crystal	space group	theory	remark	magnetic moment [μB per formula unit]
La$_4$FeOS$_6$	P6$_3$mc, no. 186	r2SCAN	-	4.00
cristobalite-type boron phosphate	I-4, no. 82	r²SCAN+rVV10	-	0.00
CsLiMoO$_4$ (cesium lithium molybdate)	I-4, no. 82	r2SCAN	-	0.00
MnBiO$_4$	I4$_1$/amd, no. 141	HISS	other calculations of this phase find no net moment	2.00
CsCuPdF$_6$	Imma, no. 74	r2SCAN	-	0.00
ReAsO6	R-3	r2SCAN	-	0.00
In2MnZnF6	Fm-3m	OFR2	other calculations of this phase find no net moment	5.0
K$_2$Nb$_6$P$_3$S$_6$	P-62m, no. 189	r2SCAN	-	0.00
HoRh2	Fd-3m	r2SCAN	4f moments left out	0.00
CdCo$_7$O$_8$	P3m1, no. 156	r2SCAN	not the ground state	21.02
Rb3Li2PuBr9	P-3m1	r²SCAN+U	-	0.00
RbYCr2O6	P4/mmm	HSEsol	another spin order may be lower	4.0
Ni$_4$Cu$_3$	R-3m, no. 166	r2SCAN	the magnetic order is undecided	0.00
3C-silicon carbide	F-43m, no. 216	r²SCAN+rVV10	-	0.00
InThF$_7$	Pmmm, no. 47	HSE06	-	0.00
C$_2$N$_4$TeS	P2$_1$/m, no. 11	r²SCAN+D4	-	0.00
As3K2Mo3Rb	P21/m, no. 11	r2SCAN	-	0.00
GaReI$_6$	P2$_1$/m, no. 11	r²SCAN+rVV10	-	0.00
α-MnS	Fm-3m	PBE	-	0.00
Zn18GaHf5Zr15N40	P1	r2SCAN	-	0.00
ScPt2Ni	I4/mmm	PBEsol	-	0.52
Pd$_2$Be	I4/mmm, no. 139	PBEsol	-	0.00
Ca2LaO6Ru	Pc, no. 7	r²SCAN+rVV10	-	0.00
MnCo$_3$Al$_2$	P4/mmm, no. 123	LDA	other calculations of this phase find no net moment	4.13